Simulation summary

Compound & Space group & System & Method & Remark & Result & measured \\
\hline
Al4 Co2 Pt1 Ru1 & R$\bar{3}$m & neutral point defect $\mathrm{V_{Co}}$, 32-atom cell, from the pure elements & r²SCAN & doubtful & defect formation energy 0.81 eV & - \\
C14H28CoNa2O20 & P-1, no. 2 & - & r2SCAN+U+rVV10 & - & volume 8.6 Å³/atom & - \\
Ag4 Mg1 Sr1 & F$\bar{4}$3m & - & r²SCAN & - & states at the Fermi level 0.57 per eV per atom & - \\
C$_{14}$H$_6$CoKN$_2$O$_8$ & I4$_1$/a & - & r2SCAN+rVV10 & - & elastic constant (C11) 36.6 GPa; elastic constant (C12) 15.5 GPa; elastic constant (C13) 17.0 GPa; elastic constant (C33) 36.0 GPa; elastic constant (C44) 6.9 GPa; elastic constant (C66) 10.3 GPa & - \\
Cu2 S2 Si1 Te1 & Imm2 & at 16 GPa & r²SCAN & - & lowest optical phonon at the zone centre (negative if imaginary) 49.69 cm⁻¹ & - \\
Cs3 S6 Sr2 U1 & C2/m & - & r2SCAN+rVV10 & - & volume 31.2 Å³/atom & - \\
C4 Cr2 Si1 Ta1 & P3m1 & at 4.5 GPa & r²SCAN & - & lowest optical phonon at the zone centre (negative if imaginary) 85.89 cm⁻¹ & - \\
Mg1 Mn2 O8 P2 & P$\bar{1}$ & - & r2SCAN+U & - & isochoric specific heat at 298 K 0.672 J/(g K) & - \\
Br6 Ca1 Pu1 Rb1 & P$\bar{3}$1c & - & r2SCAN+rVV10 & - & distance to the next valence band of its spin 0.00 eV; distance to the valence top of the other spin 1.86 eV & - \\
hexagonal Hf(10$\bar{1}$1)/ε-GaSe(0001) interface, fit 2 & - & - & r2SCAN+rVV10 & this method failed a lab check: work of separation & work of separation 1.53 J/m² & - \\
LaOBr on WS2 & - & - & HSE06 with r2SCAN's spin-orbit shift & - & computed lower sheet's gap 2.04 eV; computed upper sheet's gap 5.54 eV & - \\
delta-molybdenum mononitride & P6$_3$mc & - & r²SCAN & - & energy of formation -0.52 eV/atom & MoN (phase not stated): formation enthalpy -17 kcal/mol, or -0.369 eV/atom \\
Al4 Ge1 O8 & C2/m & point defect $\mathrm{V_{O}}$, site 4i at 0.36 0 0.54, in the growth that favours it most & r2SCAN with HSE06 band edges & further charges may be stable & formation energy with Fermi level in mid gap 2.59 eV & - \\
MgIn2Se4 & R-3m & - & r2SCAN+rVV10 shifted to the HSE06 gap & - & computed onset above band gap 0.63 eV; onset of direct absorption at 10 per μm 2.86 eV; direct absorption at 589 nm 2.0 per μm; efficiency of an ideal solar cell 0.5 μm thick by direct absorption 23.0 % & - \\
Al14 Ti1 & P4$_2$/mnm & - & r²SCAN & - & states at the Fermi level 0.39 per eV per atom & - \\
IrSi$_3$ (iridium trisilicide) & P6$_3$mc & - & rev-vdW-DF2 & - & lattice constant a 4.776 Å; lattice constant c 6.369 Å & a = 4.354, c = 6.628 Å (hexagonal IrSi3 type, powder) \\
Br2 Ca1 F8 & I422 & - & r2SCAN+rVV10 & - & energy of formation -1.84 eV/atom & - \\
Cr1 O6 Tb1 Te1 & P$\bar{3}$1c & at 300 K & r2SCAN+U & - & lattice thermal conductivity (a) 12 W/(m K); lattice thermal conductivity (b) 12 W/(m K); lattice thermal conductivity (c) 9.7 W/(m K) & - \\
Ir1 Nb2 Ni2 & P4/mbm & - & r²SCAN & - & unscreened plasma energy of free electrons 3.47 eV; least unscreened plasma energy over polarisations 2.97 eV; lowest plasmon 14.83 eV; sunlight absorbed by an opaque piece 43 %; daylight through a 10 nm film 15 %; width of hyperbolic range 0.00 eV & - \\
Pd3 Si1 Sr1 & Imma & - & r²SCAN & - & states at the Fermi level per eV per atom of its element (Sr 4d) 0.21; states at the Fermi level per eV per atom of its element (Pd 4d) 0.22; states at the Fermi level per eV per atom of its element (Si 3p) 0.66 & - \\
La1 Rh2 Ti1 Zn1 & I$\bar{4}$m2 & - & r²SCAN & - & energy of formation -0.67 eV/atom & - \\
Cd4 S1 Se3 & Pm & +1.6% biaxial strain in the (001) plane, other dimensions held & evGW0@r2SCAN & - & computed band gap 1.38 eV & - \\
P1 Ru1 Sc1 & P$\bar{6}$2m & neutral point defect $\mathrm{V_{P}}$, site 1a at 0 0 0, P-rich & r²SCAN & - & defect formation energy 3.08 eV & - \\
BaMo4O8(PO4)2 & I-42m & Fe on Mo's site & r2SCAN with HSE06 band edges & further charges may be stable & zero phonon line (electron capture at charge 0) 2.01 eV; relaxation energy (electron capture at charge 0) 0.97 eV; mean phonon energy (electron capture at charge 0) 66 meV; lower bound on the Huang Rhys factor (electron capture at charge 0) 14.5; classical barrier to nonradiative capture (electron capture at charge 0) 0.28 eV; emission peak if radiative (electron capture at charge 0) 1.04 eV & - \\